{"formula": "NaCuTe", "sg": "Pnma", "case": "temperature: 600", "xc": "PET-OMAD, anharmonic (SCPH), on a structure that the potential relaxed and DFT didn't", "vibrational entropy at 600 K by SCPH in a learned potential [J/(mol K)]": 175.2, "onset temperature of phonon stability (SCPH, ML potential) [K]": 0.0}
{"formula": "Na₂BaAs₂", "sg": "I4/mmm", "case": "temperature: 600", "xc": "PET-OMat, anharmonic (SCPH), on a structure that the potential relaxed and DFT didn't", "vibrational entropy at 600 K by SCPH in a learned potential [J/(mol K)]": 297.0, "onset temperature of phonon stability (SCPH, ML potential) [K]": 0.0}
{"formula": "Cs2KBi", "sg": "P63/mmc", "case": "temperature: 600", "xc": "PET-OMat, anharmonic (SCPH), on a structure that the potential relaxed and DFT didn't", "vibrational entropy at 600 K by SCPH in a learned potential [J/(mol K)]": 320.0, "onset temperature of phonon stability (SCPH, ML potential) [K]": 0.0, "degree of anharmonicity σ at 600 K from SCPH with a machine-learning interatomic potential, neglecting zero-point vibrations": 0.50}